Calculated properties

crystal, symmetry, method, remark, result
Na2La2AsCl5, I4/mmm, r2SCAN-L, doubtful: it includes the strain energy of another functional's geometry, formation energy -2.02 eV per atom
Hf5NiSn3, P63/mcm, r²SCAN, "metallic, and in good metals electrons carry most of the heat", bulk over shear modulus 1.94; longitudinal sound speed 4.23 km/s; transverse sound speed 2.34 km/s; mean sound speed 2.60 km/s; Debye temperature 284 K; minimum lattice thermal conductivity 0.67 W/(m K)
Gd2MoO6, C2/c, r2SCAN shifted to the HSE06 gap, -, refractive index at 589 nm (along b) 2.17; refractive index at 589 nm (along c) 2.23; refractive index at 589 nm (perpendicular to the bc plane) 2.27
La2CrAlO6, P4/mmm, r2SCAN+rVV10, not the ground state, electron effective mass 0.63 electron masses